Calculated properties

* Dy3Si2O6Cl5 in #12: r²SCAN rigidity modulus 30.6 GPa, modulus of elasticity in tension 78.7 GPa, Poisson's ratio (μ) 0.29, crystal density 4.39 g/cm³, bulk modulus B 59.4 GPa, universal elastic anisotropy index 1.4
* Ra2MnPaO6 in I4/mmm: r2SCAN+U effective mass of electrons 1.50 m_e
* Ta4Nb4Mo in #139: PBEsol+DMFT maximum long-time d-shell magnetic moment in the paramagnetic phase 0.131 μB, maximum instantaneous local moment of a d shell 1.734 μB, quasiparticle mass renormalization 1.068
* TaRu2Rh in #123, neutral Ta_Rh, 32-site supercell, all Δμ = 0 relative to the elemental phases: GGA-PBEsol E_form 1.0 eV